DFT results

compound	space group	functional	unit cell volume (hexagonal axes, 15 atoms) [Å³]
WPd4	#166	PET-OMat-S (machine-learned potential)	231.1